DFT results

MgSb2O4 in P42/mbc, Ni on Mg's site by r2SCAN with HSE06 band edges -> zero-phonon transition energy for electron capture by the q = +1 defect 2.75 eV, E_rel (e⁻ capture at q = +1) 0.95 eV, avg. phonon energy (e⁻ capture at q = +1) 68 meV, Huang–Rhys factor (lower bound) for electron capture in the +1 charge state 13.8, classical barrier for nonradiative electron capture in the +1 charge state 0.87 eV, emission peak energy for radiative electron capture in charge state +1 1.81 eV
In4ZnBa in Cmcm, no. 63 by r2SCAN meta-GGA -> shortest Zn–In distance 2.80 Å, minimum In–In interatomic distance 2.97 Å, shortest Ba–In distance 3.45 Å
Nb2O13Se4 in Pc, no. 7, W at the Nb position (WNb), Wyck. 2a, frac. coords. 0 0.0 0 by HSE06 hybrid DFT (remark: further charges may be stable) -> transition level (+/−) above Ev 2.83 eV, transition level (+/−) below Ec 0.88 eV
TiMg6O8 in Fm-3m, no. 225, Ga at the Mg position (GaMg), sublattice concentration 1/24 by PBEsol+DMFT (remark: doubtful: the result may have an error that comes from the set-up or the analysis) -> highest long-lived on-site d-electron moment in the paramagnetic (PM) phase 0.023 μ_B, largest unscreened (instantaneous) d-shell local moment 1.104 μ_B
GdV0.5Fe0.5O3 in Pnma, no. 62, statistically disordered mixed crystal by r2SCAN+U -> mixing enthalpy 3.6 meV atom⁻¹, interaction parameter of mixing Ω_mix 0.072 eV per shared site, net spin magnetization 0.00 μ_B/atom, crystallographic density Dx 7.45 g cm⁻³, relative volume deviation from Vegard's law 0.0 %
Pt5Zn3 in Cmmm by DFT (PBEsol) -> lowest q = 0 optical phonon frequency ν_opt (minus sign if imaginary) 51.69 cm⁻¹
ReTe2Cl4 in I-4 by r2SCAN+rVV10 -> E_f -0.67 eV per atom
4H-SiC in P63mc, Ba on C's site, site 2b at 1/3 2/3 0.44, in the growth that favours it most by r2SCAN with HSE06 band edges (remark: further charges may be stable) -> E_f(q = +4, EF = E_VBM) 8.23 eV, E_f(q = +3, EF = E_VBM) 8.83 eV, E_f(q = +2, EF = E_VBM) 9.89 eV, E_f(q = +1, EF = E_VBM) 11.84 eV, E_f(q = 0, EF = E_VBM) 13.96 eV, E_f(q = -1, EF = E_VBM) 16.40 eV
Pb2Cu2ScCa in P-3m1, no. 164 by r2SCAN meta-GGA (remark: doubtful) -> lowest q = 0 optical phonon frequency ν_opt (minus sign if imaginary) 59.99 cm⁻¹
Ti3NiPd3 in C2/m by r2SCAN meta-GGA -> ρλ product along the least favorable axis 23.3 ×10⁻¹⁶ Ω m², current spin polarisation P 1 %
PaO5P in C2/c, no. 15 by r2SCAN meta-GGA -> c-axis hole mass mh,c 1.5 m_0, mh* normal to the bc plane 11 m_0, hole mass along the b-axis 12 m_0
Ag5YbRa2S6 in C2/m, no. 12 by r2SCAN meta-GGA -> theoretical band gap Eg 0.00 eV